DFT results

[r2SCAN+SOC] rhodium diantimonide (#14) (remark: The undoped crystal's own electrons and holes change the coefficient by 10 μV/K or more up to 10¹⁹ per cm³ at 300 K, up to 10²⁰ at 600 K and up to 10²⁰ at 900 K, and the second set's often at heavier doping and lower temperature too. Those values, of which some even have their sign reversed, hang on the gap, and on giving electrons and holes the same relaxation time. HSE06 gives these bands a gap of 0.14 eV): intrinsic Seebeck coefficient at room temperature with DOS scattering = 44 μV/K, intrinsic Seebeck coefficient at 600 K with DOS scattering = 69 μV/K, intrinsic Seebeck coefficient at 900 K with DOS scattering = 55 μV/K